As2Ba3O16P4 [C2/c, No. 15], excess electron self-trapped as a small polaron by DFT (r2SCAN) => self-trapping energy 2.13 eV, trap level below the conduction band edge 4.32 eV, strain energy of the distorted lattice 2.19 eV
Mg2O4Si [Cmc2_1, No. 36], self-trapped hole polaron by DFT (r2SCAN) => self-trapping energy 0.96 eV, energy level above the valence band maximum 2.49 eV, strain energy of the distorted lattice 1.53 eV, activation energy for hopping 0.04 eV